DFT results

Within r2SCAN, Ca2Pt3AgAl4 (P-4m2) is found to have a ratio of absorption cross-section to particle volume for a small sphere suspended in water at wavelengths of 400 to 700 nm of 29 μm²/μm³ and a ratio of absorption cross-section to particle volume for a small sphere suspended in water at wavelengths of 700 to 1350 nm of 3.5 μm²/μm³.
aluminum nitride(100) (P4_2/mnm) (terminated by AlN over AlN, from the bulk band edges) was studied in HSE06, where its conduction band minimum below the vacuum level equals 1.43 eV. Experimentally, AlN (wurtzite, P63mc) has a surface electron affinity of 1.9 eV (298 K).